Simulation summary

At the r²SCAN+rVV10 with HSE06 band edges level, beryllium oxide (11-20) on top of Gd3NbO7(111) (remark: 4f levels left out) shows a valence band offset Ev(BeO) − Ev(Gd3NbO7) of -1.41 eV and a conduction band offset Ec(BeO) − Ec(Gd3NbO7) of 3.92 eV.
According to r²SCAN+rVV10 with HSE06 band edges, cubic carbon(100) on top of tribarium silicate (001) has a valence band offset Ev(C) − Ev(Ba3SiO5) of 0.489 eV and a conduction band offset Ec(C) − Ec(Ba3SiO5) of 0.854 eV.
At the r²SCAN+rVV10 with HSE06 band edges level, Sb2AsS2(20-1) on top of AgLaOS(001) shows a valence band offset Ev(Sb2AsS2) − Ev(AgLaOS) of 0.33 eV and a conduction band offset Ec(Sb2AsS2) − Ec(AgLaOS) of -1.45 eV.
At the r²SCAN+rVV10 with HSE06 band edges level, hafnium disulfide (0001) on top of cuprous oxide (111) shows a valence band offset Ev(HfS2) − Ev(Cu2O) of -0.292 eV and a conduction band offset Ec(HfS2) − Ec(Cu2O) of -0.398 eV.
At the r²SCAN+rVV10 with HSE06 band edges level, arsenic pentoxide (101) on top of rhombohedral alumina(0001) shows a valence band offset Ev(As2O5) − Ev(Al2O3) of -0.60 eV and a conduction band offset Ec(As2O5) − Ec(Al2O3) of -5.01 eV.
At the r²SCAN+rVV10 with HSE06 band edges level, P63mc CdS(11-20) on P2/c ScTaO4(010) shows a valence band offset Ev(CdS) − Ev(ScTaO4) of 1.78 eV and a conduction band offset Ec(CdS) − Ec(ScTaO4) of -1.82 eV.
At the r²SCAN+rVV10 with HSE06 band edges level, Ga2AsP(100) [zincblende (110)] on top of potassium hexafluorosilicate (110) shows a valence band offset Ev(Ga2AsP) − Ev(K2SiF6) of 6.00 eV and a conduction band offset Ec(Ga2AsP) − Ec(K2SiF6) of -2.44 eV.
At the r²SCAN+rVV10 with HSE06 band edges level, Fm-3m LiBr(100) on Fm-3m CaS(100) shows a valence band offset Ev(LiBr) − Ev(CaS) of -1.05 eV and a conduction band offset Ec(LiBr) − Ec(CaS) of 1.69 eV.
At the r²SCAN+rVV10 with HSE06 band edges level, InGaAs2(100) [zincblende (110)] on top of AlInAs2(100) [zincblende (110)] shows a valence band offset Ev(InGaAs2) − Ev(AlInAs2) of 0.305 eV and a conduction band offset Ec(InGaAs2) − Ec(AlInAs2) of -0.534 eV.
At the r²SCAN+rVV10 with HSE06 band edges level, Si3Ge(112) [diamond structure (110)] on top of strontium pyrotantalate (010) shows a valence band offset Ev(Si3Ge) − Ev(Sr2Ta2O7) of 3.68 eV and a conduction band offset Ec(Si3Ge) − Ec(Sr2Ta2O7) of 0.149 eV.
According to r²SCAN+rVV10 with HSE06 band edges, antimony trisulfide (100) on top of bismuth sulfide (100) has a valence band offset Ev(Sb2S3) − Ev(Bi2S3) of 0.324 eV.
At the r²SCAN+rVV10 with HSE06 band edges level, silicon carbide (111)B (F-43m) on top of cubic zirconia(111) shows a valence band offset Ev(SiC) − Ev(ZrO2) of 2.01 eV and a conduction band offset Ec(SiC) − Ec(ZrO2) of -0.77 eV. Measurements on the interface of ZrO2 with SiC (4H) find a conduction band offset of 1.6 eV (ZrO2's edge is the higher).